PET-OMat-S (machine-learned potential) gives tetragonal RuRhCo2Al4 [No. 139] a unit-cell volume of 201.5 Å³, a number of atoms in the cell of 16 and a volume per atom of 12.59 Å³.
GGA-PBE gives orthorhombic FeNiO2 [No. 74] a unit cell volume of 312.8 Å³ and a number of atoms in the cell of 32.
OFR2 predicts that orthorhombic Nb5Mo [No. 65] has a volume of the conventional unit cell (12 atoms) of 206.6 Å³.
r²SCAN predicts that tetragonal PbTi2SnO6 [No. 123] has a unit cell volume of 121.0 Å³, a number of atoms in the cell of 10 and a volume per atom of 12.10 Å³.
rVV10 predicts that rhombohedral HfMoS4 [No. 160] has a volume of the conventional unit cell (hexagonal axes, Z = 3) of 365.3 Å³.
r²SCAN predicts that CsCl-type neptunium arsenide [No. 221] has a volume of the conventional unit cell (Z = 1) of 45.98 Å³.
r²SCAN gives monoclinic ordered Cs1.5Na0.5PdC2 [No. 8] a unit-cell volume of 544.0 Å³ and a number of atoms in the cell of 20.
vdW-DF-cx gives LaMoSbO6 [P312] a unit cell volume of 132.4 Å³ and a number of formula units Z of 1.